Calculated properties

| Crystal | Symmetry | System | Method | Remark | Result | measured |
|---|---|---|---|---|---|---|
| Ca2Mg3Ir2Ga | Cm | - | r2SCAN meta-GGA | - | distance to the convex hull 37 meV per atom; cohesive energy 3.75 eV per atom; DOS at E_F 0.50 per eV per atom; unenhanced Sommerfeld coefficient γ 9.36 mJ/(mol K²); theoretical density 5.91 g/cm^3; ΔH_f (incl. SOC) -0.433 eV per atom | - |
| La2Ru3Pt | R-3m | - | PBEsol+DMFT | - | electronic specific heat coefficient 10.812 mJ/(mol K²) | - |
| Na5AmO6 | C2/m | - | r2SCAN meta-GGA | - | heat capacity at 50 K and constant volume 36 J/(mol K); heat capacity at 100 K and constant volume 108 J/(mol K); heat capacity at 200 K and constant volume 205 J/(mol K); heat capacity at 298 K and constant volume 247 J/(mol K); heat capacity at 600 K and constant volume 284 J/(mol K); heat capacity at 1000 K and constant volume 294 J/(mol K) | - |
| LuTlTe2 | R-3m | - | GGA-PBEsol | - | entropy at 298.15 K 205.36 J/(mol K) | - |
| Ti2I5Br | Amm2 | - | PBEsol+DMFT | - | electronic specific heat coefficient 53.088 mJ/(mol K²) | - |
| Ba4SiGe | R-3m | - | GGA-PBEsol | - | lowest optical-branch frequency at the BZ center (negative for an imaginary mode) 46.52 cm⁻¹; average linear thermal expansion coefficient at 300 K 17.24 ×10⁻⁶ K⁻¹; Grüneisen coefficient at a temperature of 300 K 1.177; heat capacity at constant pressure (300 K) 149.52 J/(mol K); entropy at 298.15 K 297.12 J/(mol K) | - |
| FrMo2O6 | Fd-3m | - | r2SCAN+U | - | distance to the convex hull 46 meV per atom; DOS at E_F 0.09 per eV per atom; unenhanced Sommerfeld coefficient γ 1.89 mJ/(mol K²); theoretical density 6.14 g/cm^3; ΔH_f (incl. SOC) -2.023 eV per atom | - |
| Sc3Fe | Pnma | - | r2SCAN meta-GGA | - | distance to the convex hull 111 meV per atom; cohesive energy 4.14 eV per atom; DOS at E_F 0.55 per eV per atom; unenhanced Sommerfeld coefficient γ 5.20 mJ/(mol K²); theoretical density 3.81 g/cm^3 | - |
| (100) LaCo2P2 surface | P4/nmm | slab thickness = 8.0 Å | PBEsol+DMFT | - | electronic specific heat coefficient 8.715 mJ/(mol K²) | - |
| Zr3ScFe2Pd2 | I4mm | - | PBEsol+DMFT | - | electronic specific heat coefficient 33.376 mJ/(mol K²) | - |
| (11-20) TiTaCN surface | R3m | slab thickness = 4.6 Å | PBEsol+DMFT | - | electronic specific heat coefficient 5.924 mJ/(mol K²) | - |
| Fe12CoGe3 | Pm-3m | - | r2SCAN meta-GGA | - | heat capacity at 50 K and constant volume 77 J/(mol K); heat capacity at 100 K and constant volume 216 J/(mol K); heat capacity at 200 K and constant volume 334 J/(mol K); heat capacity at 298 K and constant volume 368 J/(mol K); heat capacity at 600 K and constant volume 390 J/(mol K); heat capacity at 1000 K and constant volume 397 J/(mol K) | - |
| NbCu3 | Cmcm | - | r2SCAN, quasi-harmonic to first order, at constant pressure, with the electrons' part, if any | - | heat capacity at constant pressure at 300 K (r2SCAN) 97.2 J/(mol K) | - |
| Nd2Zn3Ge6 | Cmcm | - | r2SCAN meta-GGA | - | distance to the convex hull 6 meV per atom; DOS at E_F 0.19 per eV per atom; unenhanced Sommerfeld coefficient γ 5.0 mJ/(mol K²); theoretical density 7.06 g/cm^3 | - |
| LiHf2Al9 | P4/mmm | - | r2SCAN meta-GGA | - | distance to the convex hull 18 meV per atom; cohesive energy 4.19 eV per atom; DOS at E_F 0.38 per eV per atom; unenhanced Sommerfeld coefficient γ 10.8 mJ/(mol K²); theoretical density 5.09 g/cm^3; ΔH_f (incl. SOC) -0.306 eV per atom | - |
| AgCu2TiSe4 | I-42m | - | PBEsol+DMFT | - | electronic specific heat coefficient 24.320 mJ/(mol K²) | - |
| Ru3Co3Ni | I4mm | (001) biaxial strain, ε = -4.5% | PBEsol+DMFT | - | electronic specific heat coefficient 36.841 mJ/(mol K²) | - |
| hcp Fe | P63/mmc | - | GGA-PBEsol | - | lowest optical-branch frequency at the BZ center (negative for an imaginary mode) 252.0 cm⁻¹; average linear thermal expansion coefficient at 300 K 7.175 ×10⁻⁶ K⁻¹; linear thermal expansion coefficient perpendicular to the c axis at 300 K 5.928 ×10⁻⁶ K⁻¹; linear thermal expansion coefficient parallel to the c axis at 300 K 9.668 ×10⁻⁶ K⁻¹; Grüneisen coefficient at a temperature of 300 K 1.831; heat capacity at constant pressure (300 K) 22.95 J/(mol K) | Fe (Im-3m): linear thermal expansion coefficient 11.7 10⁻⁶/K (ingot iron), linear thermal expansion coefficient 12.2 10⁻⁶/K (298 to 373 K), linear thermal expansion coefficient 12 10⁻⁶/K (at STP), heat capacity 25.7 J/(mol K) (300 K); Fe (bcc, Im-3m): Grüneisen parameter 1.6 |
| La3Co2In4 | P-6 | - | r2SCAN meta-GGA | - | distance to the convex hull 144 meV per atom; cohesive energy 3.81 eV per atom; DOS at E_F 0.30 per eV per atom; unenhanced Sommerfeld coefficient γ 6.39 mJ/(mol K²); theoretical density 7.41 g/cm^3 | - |
| LaAgGa3 | I-4m2 | - | r2SCAN meta-GGA | - | distance to the convex hull 0.0 meV per atom; cohesive energy 3.64 eV per atom; DOS at E_F 0.27 per eV per atom; unenhanced Sommerfeld coefficient γ 3.20 mJ/(mol K²); theoretical density 7.41 g/cm^3 | - |
| Sr2BrCl3 | P-4m2 | - | r2SCAN meta-GGA | - | average linear thermal expansion coefficient at 300 K 23.48 ×10⁻⁶ K⁻¹; Grüneisen coefficient at a temperature of 300 K 1.883; heat capacity at constant pressure (300 K) 150.66 J/(mol K); entropy at 298.15 K 242.94 J/(mol K) | - |
| Co2Cu2Ni3 | R3m | - | PBEsol+DMFT | - | electronic specific heat coefficient 94.15 mJ/(mol K²) | - |
| RhPt2Cu | P4/mmm | - | r2SCAN meta-GGA | - | distance to the convex hull 40 meV per atom; cohesive energy 5.25 eV per atom; DOS at E_F 0.79 per eV per atom; unenhanced Sommerfeld coefficient γ 7.44 mJ/(mol K²); theoretical density 16.46 g/cm^3; ΔH_f (incl. SOC) -0.077 eV per atom | - |
| In2Te2Se | Cc | - | r2SCAN+rVV10 | - | lattice vibrational entropy at 50 K 48.0 J/(mol K); lattice vibrational entropy at 100 K 104.0 J/(mol K); lattice vibrational entropy at 200 K 179.5 J/(mol K); lattice vibrational entropy at 298 K 226.5 J/(mol K); lattice vibrational entropy at 600 K 312.5 J/(mol K); lattice vibrational entropy at 1000 K 376.0 J/(mol K) | - |
| Ag7Al | Fm-3m | - | r2SCAN meta-GGA | - | distance to the convex hull 20 meV per atom; cohesive energy 2.98 eV per atom; DOS at E_F 0.24 per eV per atom; unenhanced Sommerfeld coefficient γ 4.40 mJ/(mol K²); theoretical density 9.56 g/cm^3 | - |
| La2O2(CN2) | P-3m1 | - | r2SCAN meta-GGA | - | lattice vibrational entropy at 50 K 11.2 J/(mol K); lattice vibrational entropy at 100 K 41.3 J/(mol K); lattice vibrational entropy at 200 K 103.6 J/(mol K); lattice vibrational entropy at 298 K 152.6 J/(mol K); lattice vibrational entropy at 600 K 254.1 J/(mol K); lattice vibrational entropy at 1000 K 336.7 J/(mol K) | - |
| TiCo7 | P-6m2 | (0001) biaxial strain, ε = -1.5% | PBEsol+DMFT | - | electronic specific heat coefficient 53.432 mJ/(mol K²) | - |
| amorphous Al0.68Hf0.19Si0.13O1.66 | - | - | r2SCAN+rVV10 | a learned potential made the glass | vibrational entropy S_vib at 300 K 1.78 k_B per atom; vibrational zero-point energy 88.2 meV per atom | - |
| ZrV4W | F-43m | - | r2SCAN meta-GGA | - | distance to the convex hull 60 meV per atom; cohesive energy 5.37 eV per atom; DOS at E_F 1.55 per eV per atom; unenhanced Sommerfeld coefficient γ 21.96 mJ/(mol K²); theoretical density 8.73 g/cm^3; ΔH_f (incl. SOC) 0.022 eV per atom | - |
| VCrRuGe | F-43m | - | r2SCAN meta-GGA | - | distance to the convex hull 59 meV per atom; cohesive energy 4.85 eV per atom; DOS at E_F 0.43 per eV per atom; unenhanced Sommerfeld coefficient γ 4.08 mJ/(mol K²); theoretical density 8.76 g/cm^3 | - |
| Hf3CoGe3 | C2/m | - | r2SCAN meta-GGA | - | distance to the convex hull 4 meV per atom; cohesive energy 5.73 eV per atom; DOS at E_F 0.39 per eV per atom; unenhanced Sommerfeld coefficient γ 6.51 mJ/(mol K²); theoretical density 11.43 g/cm^3; ΔH_f (incl. SOC) -0.663 eV per atom | - |
| Y3Ir2Cu2Si4 | Immm | - | r2SCAN meta-GGA | - | distance to the convex hull 0.0 meV per atom; cohesive energy 5.76 eV per atom; DOS at E_F 0.48 per eV per atom; unenhanced Sommerfeld coefficient γ 12.3 mJ/(mol K²); theoretical density 7.64 g/cm^3; ΔH_f (incl. SOC) -0.929 eV per atom | - |